Q: What does r2SCAN give for CaRh2PtB2 (Cmmm)?
A: The bandwidth of hyperbolic dispersion is 0.00 eV, the metric chroma (C*) is 4, the L* is 79, the CIELAB a* is 0.00, the yellowness (b*) is 4 and the lowest plasma energy ħω_p over all polarisations is 3.45 eV.

Task: estimate the PBEsol result for La2NiSiS6 (P4/mmm).
Answer: lattice parameter a 4.531 Å, unit-cell parameter c 9.031 Å, crystallographic density Dx 4.988 g/cm³, average distance from each atom to its closest neighbor 2.430 Å, min. S–1NN distance 2.257 Å and longest S–X distance (X = first-shell neighbor) 2.266 Å

Q: What does r2SCAN give for ZrTaN2 (Pnma)?
A: The crystallographic density Dx is 10.89 g/cm³, the signed distance to the hull of all other phases (positive above) is 78 meV atom⁻¹, the atomization energy per atom is 7.38 eV atom⁻¹ and the D(EF) is 0.16 per eV per atom.

Q: What does r2SCAN give for Sr3Mn3W2O12 (C2)?
A: The formation energy from the elements is -2.6 eV atom⁻¹.